Calculated properties

compound & space group & method & cell volume [Å³] & number of formula units Z \\
\hline
Ir3Co4Rh & P4mm & LDA & 95.21 & 1 \\